* Cu$_2$CdSnS$_2$Se$_2$ [Fmm2, #42]: r²SCAN+SOC computed largest spacing between adjacent energy levels near the Fermi level 0.272 eV, computed E$_{LUMO}$ − E$_{HOMO}$ 0.182 eV
* MgCrTeO$_6$ [P312, #149]: HSEsol (remark: doubtful) computed electronic band gap 1.52 eV
* Pb$_4$SnTe$_5$ [I4/mmm, #139]: DSH computed electronic band gap 0.67 eV [lab value: Pb0.8Sn0.2Te (alloy, Fm-3m): band gap 0.21 eV (300 K, p-type, near-surface region, from extrapolation of capacitance curve, electrolyte capacitance-voltage)]
* NiPtS2 [Pmna]: r²SCAN+rVV10 formation enthalpy -0.48 eV atom⁻¹
* CsIn$_2$Cl$_3$ [Pmc2$_1$, #26]: r²SCAN+rVV10 average QTAIM atomic volume of Cs 37.4 Å³, average QTAIM atomic volume of In 28.0 Å³, average QTAIM atomic volume of Cl 33.6 Å³
* La2Mg3Sn4 [Cmce]: DFT-r2SCAN occupation n_5d per La atom 2.3, occupied La 5d band center relative to the Fermi level -1.92 eV, occupation n_4f per La atom 0.2, occupied La 4f band center relative to the Fermi level -1.09 eV, occupation n_5s per Sn atom 1.6, occupied Sn 5s band center relative to the Fermi level -7.15 eV
* C$_8$H$_8$Br$_2$CoN$_2$S$_2$ [C2/c, #15]: r²SCAN+rVV10 (remark: without LO-TO splitting) top zone-centre optical mode 3478 cm-1
* Li$_4$Ta$_3$NbO$_{12}$ [R3, #146], holes: HSE06 with spin–orbit coupling Seebeck coefficient at 900 K and a carrier concentration of 1e+18 cm⁻³ 881 μV/K, Seebeck coefficient at 900 K and a carrier concentration of 1e+19 cm⁻³ 683 μV/K, Seebeck coefficient at 900 K and a carrier concentration of 1e+20 cm⁻³ 485 μV/K, Seebeck coefficient at 900 K and a carrier concentration of 1e+21 cm⁻³ 290 μV/K
* ZnZrCl$_6$ [P-31c, #163]: the RPA on parting layers (on PBEsol's orbitals, with r²SCAN+rVV10's spacing and relaxation) RPA exfoliation energy 10.2 meV/Å²
* Li$_2$Ga$_2$S$_3$Te [C2, #5]: DFT-PBEsol K$_0$ 41 GPa
* BaCa$_2$Zn$_2$ [Cmmm, #65]: MACE-MPA-0 (machine-learned potential) (remark: doubtful: it relaxed to a cell whose proportions differ from the given one's by over 8%) formation enthalpy -0.18 eV atom⁻¹
* Sc4TiN4 [I4/m]: DFT-r2SCAN per cent change in a-axis length for a unit-cell volume change of 1 per cent 0.34, percent c-axis strain at 1% volumetric strain 0.33
* SrMg$_3$SiN$_4$ [I4$_1$/a, #88], point defect Co$_{Mg}$, at (0.02, 0.41, 0.56), Wyckoff 16f, defect E$_{form}$ minimized over allowed chemical potentials: r²SCAN with HSE06 band edges E$_f$(q = -3, E$_F$ = E$_{VBM}$) 11.80 eV
* Sr$_2$Si [P6$_3$/mmc, #194]: DFT-r2SCAN average QTAIM atomic volume of Sr 22.3 Å³, average QTAIM atomic volume of Si 50.5 Å³
* WTe$_2$/SnSe heterobilayer: HSE06 with r²SCAN's spin-orbit shift computed E$_g$(bottom layer) 1.51 eV, computed E$_g$(top layer) 1.14 eV
* KVHBP$_2$O$_9$ [P-1, #2]: r²SCAN+U electron DOS effective mass 7.5 m₀, effective conduction band density of states (300 K) 5.1e+20 per cm³, spacing of the two lowest conduction bands in the spin channel of the CBM 0.06 eV, absolute energy difference between the majority- and minority-spin conduction band edges 1.31 eV, effective mass of a hole (m*$_h$) 13 m₀, valence-band density-of-states effective mass 5.7 m₀